Calculated properties

Formula & Symmetry & System & Functional & Remark & Result \\
\hline
Mg3Te2Se & Cc & electrons & r2SCAN + SOC & - & peak τ-scaled power factor σS²/τ at 300 K under the constraint abs(S) ≥ 100 μV K⁻¹ 1.9 ×10¹⁰ W/(m K² s); peak τ-scaled power factor σS²/τ at 600 K under the constraint abs(S) ≥ 100 μV K⁻¹ 25 ×10¹⁰ W/(m K² s) \\
Ag4P2S7 & C2/c & electrons & r2SCAN + SOC & - & peak τ-scaled power factor σS²/τ at 300 K 7.1 ×10¹⁰ W/(m K² s) \\
cubic Bi6O19Sr4 & I23, cubic & holes & HSE06 + SOC & The holes are so heavy that they may hop rather than move in bands, which the calculation assumes & peak τ-scaled power factor σS²/τ at 300 K 3.2 ×10¹⁰ W/(m K² s); peak τ-scaled power factor σS²/τ at 600 K 1.7 ×10¹⁰ W/(m K² s); peak τ-scaled power factor σS²/τ at 900 K 1.2 ×10¹⁰ W/(m K² s) \\
monoclinic Al2Ba3S6 & C2/c, monoclinic & holes & HSE06 + SOC & - & peak τ-scaled power factor σS²/τ at 300 K 4.7 ×10¹⁰ W/(m K² s); peak τ-scaled power factor σS²/τ at 600 K 7.5 ×10¹⁰ W/(m K² s); peak τ-scaled power factor σS²/τ at 900 K 9.4 ×10¹⁰ W/(m K² s) \\